formula & symmetry & theory & largest longitudinal e [C/m²] & largest longitudinal d [pC/N] & largest shear d [pC/N] & size of hydrostatic d [pC/N] & largest longitudinal g [mV m/N] & largest thickness coupling k2 [%] \\
\hline
SnSbBS$_4$ & No. 4 & r2SCAN+rVV10 and r2SCAN & 0.28 & 10.9 & 23.0 & 12.2 & 65.1 & 1.4 \\
MgAs2 & I4122 & r2SCAN meta-GGA & 0.00 & 0.0 & 2.1 & 0.0 & 0.0 & 0.0 \\
Ag$_2$GeSiS$_4$ & No. 31 & r2SCAN meta-GGA & 0.58 & 15.6 & 38.2 & 0.7 & 143 & 1.5 \\
LaSeF & P-6m2 & r2SCAN meta-GGA & 0.83 & 10.4 & 20.8 & 0.0 & 68.4 & 2.9 \\
cubic YOF & F-43m & r2SCAN meta-GGA & 0.96 & 8.5 & 14.7 & 0.0 & 65.1 & 3.2 \\
Cd(OH)2 & Cm & r2SCAN meta-GGA & 0.72 & 17.2 & 41.9 & 5.9 & 218 & 7.3 \\
BaCaZnBi$_2$ & No. 36 & r2SCAN+rVV10 and r2SCAN & 0.71 & 16.6 & 23.8 & 2.5 & 76.3 & 4.3 \\
MgP$_2$ & No. 96 & r2SCAN meta-GGA & 0.00 & 0.0 & 0.5 & 0.0 & 0.0 & 0.0 \\
Rb6HgS4 & P63mc & r2SCAN+rVV10 and r2SCAN & 0.39 & 29.3 & 31.7 & 7.5 & 352 & 7.8 \\